Simulation summary

Cr2AsP [Pmmn] was studied in r²SCAN, where its modulus of elasticity in shear equals 66.1 GPa, its elastic modulus (E) equals 164 GPa, its Poisson's ratio equals 0.24, its ρ equals 5.59 g/cm3, its bulk modulus equals 105 GPa and its universal anisotropy factor AU equals 1.0.
Ce3CuSnS7 [P63] was studied in r²SCAN, where its modulus of elasticity in shear equals 24.9 GPa, its elastic modulus (E) equals 64.8 GPa, its Poisson's ratio equals 0.30, its ρ equals 4.95 g/cm3, its bulk modulus equals 50.5 GPa and its universal anisotropy factor AU equals 2.6. Experimentally, it has a density of 5.059 g/cm³ (hexagonal, calculated from X-ray cell).
SrCu9Sn4 [I4/mcm] was studied in r²SCAN, where its modulus of elasticity in shear equals 53.9 GPa, its elastic modulus (E) equals 138 GPa, its Poisson's ratio equals 0.28, its ρ equals 8.18 g/cm3, its bulk modulus equals 103 GPa and its universal anisotropy factor AU equals 0.20.
Sc5P4O [I4] was studied in r²SCAN, where its modulus of elasticity in shear equals 64.3 GPa, its elastic modulus (E) equals 157 GPa, its Poisson's ratio equals 0.22, its ρ equals 3.46 g/cm3, its bulk modulus equals 94.6 GPa and its universal anisotropy factor AU equals 0.21.
Ni11Mn3O16 [C2/m] was studied in r2SCAN+U, where its modulus of elasticity in shear equals 93 GPa and its elastic modulus (E) equals 238 GPa.
Within r²SCAN, Zn2SiO5 [Imm2] is found to have a modulus of elasticity in shear of 32 GPa and an elastic modulus (E) of 87 GPa.
Within r²SCAN, Ca8ZnGa2 [C2/m] is found to have a modulus of elasticity in shear of 17.7 GPa, an elastic modulus (E) of 43.3 GPa, a Poisson's ratio of 0.22, a ρ of 2.55 g/cm3, a bulk modulus of 25.6 GPa and a universal anisotropy factor AU of 0.84.
Within r²SCAN, LaRu2B2 [Fddd] is found to have a modulus of elasticity in shear of 58 GPa and an elastic modulus (E) of 158 GPa.
Cd3Te2Se [Cc] was studied in r2SCAN+rVV10, where its modulus of elasticity in shear equals 14 GPa and its elastic modulus (E) equals 38 GPa.
Within r²SCAN, Sc3Te2 [Pnma] is found to have a modulus of elasticity in shear of 45.2 GPa, an elastic modulus (E) of 113 GPa, a Poisson's ratio of 0.25, a ρ of 5.43 g/cm3, a bulk modulus of 74.7 GPa and a universal anisotropy factor AU of 0.18.
SrMgZn2 [Pnma] was studied in r²SCAN, where its modulus of elasticity in shear equals 17.8 GPa, its elastic modulus (E) equals 46.2 GPa, its Poisson's ratio equals 0.30, its ρ equals 4.07 g/cm3, its bulk modulus equals 37.6 GPa and its universal anisotropy factor AU equals 0.61.
Within r2SCAN+rVV10, NiIrSe4 [P2/m] is found to have a modulus of elasticity in shear of 31.0 GPa, an elastic modulus (E) of 81.0 GPa, a Poisson's ratio of 0.30, a ρ of 8.26 g/cm3, a bulk modulus of 60.4 GPa and a universal anisotropy factor AU of 2.4.